Simulation summary

Q: What does r2SCAN meta-GGA give for Ba2AuIn5 (Cmcm)?
A: The unscreened plasma energy of free electrons is 2.81 eV, the least unscreened plasma energy over polarisations is 2.50 eV, the lowest plasmon is 9.98 eV, the plasmonic quality −ε1/ε2 at 633 nm is 0.16, the sunlight absorbed by an opaque piece is 39 % and the daylight through a 10 nm film is 22 %.

Q: What does a hydrogen-like model (on r2SCAN's band mass) give for interstitial Co in Sr4Ti3O10 (I4/mmm) (remark: a hydrogen-like estimate)?
A: The defect's donor level, below the conduction-band bottom is 0.00 eV.

Q: What does HSE06 hybrid DFT give for CuHg2AlSe4 (I-42m)?
A: The mean electron effective mass is 0.09 electron masses.

Q: What does r2SCAN+rVV10 give for SrLa2Te3 (P-3m1)?
A: The formation energy is -1.89 eV per atom.

Q: What does r2SCAN meta-GGA give for Pr4Mg7Ge6 (C2/m)?
A: The resistivity times mean free path along worst axis is 57.4 ×10⁻¹⁶ Ω m².

Q: What does Boltzmann equation in r2SCAN, with O's mass set to 4 give for cubic barium tin oxide (Pm-3m) (temperature: 300, grain: 20, mass of: O, mass: 4.0)?
A: The share of the lattice thermal conductivity that is tunnelling between modes at 300 K by the Boltzmann equation in r2SCAN, with one element's mass changed is 2.81 %, the share of the heat-carrying phonons' scattering that is by four-phonon collisions at 300 K by the Boltzmann equation in r2SCAN, with one element's mass changed is 8.5 %, the free path beyond which half of the heat is carried at 300 K by the Boltzmann equation in r2SCAN, with one element's mass changed is 23.9 nm, the lattice thermal conductivity along a at 300 K by the Boltzmann equation in r2SCAN, with one element's mass changed is 14.60 W/(m K), the lattice thermal conductivity along b at 300 K by the Boltzmann equation in r2SCAN, with one element's mass changed is 14.60 W/(m K) and the lattice thermal conductivity along c at 300 K by the Boltzmann equation in r2SCAN, with one element's mass changed is 14.60 W/(m K).

Task: estimate the r2SCAN meta-GGA result for the (212) surface of Sc12Ti5N18 (P-1).
Answer: work function 2.81 eV

Task: estimate the r2SCAN meta-GGA result for CuGa3As2Se2 (P-4m2).
Answer: band centre from the valence band top (filled shells, As 4s) -11.59 eV, electrons per atom (filled shells, As 4p) 3.6, band centre from the valence band top (filled shells, As 4p) -3.68 eV, electrons per atom (filled shells, Se 4p) 4.6 and band centre from the valence band top (filled shells, Se 4p) -3.82 eV